Computed values

Y3Ni4Ga4 (space group I-43m) by DFT (r2SCAN) -> 450 nm reflectance 45 %, 550 nm reflectance 48 %, 633 nm reflectance 58 %, 650 nm reflectance 58 %